Calculated properties

r²SCAN+rVV10 gives K₅AuBr₄ (C2/m) an energy above the convex hull of 30 meV per atom, an E_coh of 3.04 eV atom⁻¹, a crystal density of 3.37 g/cm3 and a formation energy per atom including spin-orbit coupling of -1.592 eV atom⁻¹. r2SCAN gives BiMoO₄ (Pna2₁) a volume per atom of 13.5 Å³ per atom. r²SCAN+U predicts that Ba₄MnSb₃O₁₂ (Im3̄m) has a DOS(E_F) (with SOC) of 0.07 per eV per atom. r2SCAN gives GdYC₄ (Cmmm) a formation energy of -0.31 eV atom⁻¹.